Simulation summary

With DFT-r2SCAN, we obtain for Sr2EuMoO6 (P21/c) a d ln M/d ln V of 0.04 and an inverse volume compressibility of 128 GPa.

Calculations on Fe(CO3)2 (P-3) with r2SCAN+U+rVV10 yield a d ln M/d ln V of 0.17 and an inverse volume compressibility of 37.3 GPa.